Formula	System	Functional	Remark	Effective Hubbard U in charge state 0 [eV]
amorphous HfAl2O5	Ta on Hf's site, mean over sites	HSE06	this method failed its lab check; a learned potential made the glass	0.63